First-principles data

Formula; Space group; System; Theory; Formation energy from the elements [eV atom⁻¹]; experimental value
LaN; R3m; -; r²SCAN; -1.53; LaN (NaCl type, Fm-3m): formation enthalpy -72 kcal/mol
Ce2In5Cl12; C2/m; -; r²SCAN+U; -1.70; -
Pd3Pt3Cu4 intermetallic; P2/m, #10; SL with (m, n) = (1, 1); GGA-PBEsol; -0.05; -
ScHf3Pt4 intermetallic; Pm, #6; -; r²SCAN; -1.23; -